{"formula": "Ba3Ag4Zn4", "sg": "Immm", "xc": "r2SCAN", "width of hyperbolic range [eV]": 0.00, "mean interband ε2 from 800 to 2500 nm": 42}
{"formula": "monoclinic SnPb₂STe₂", "sg": "C2/m, #12", "xc": "MACE-MPA-0 (machine-learned potential)", "formation energy [eV per atom]": -0.40}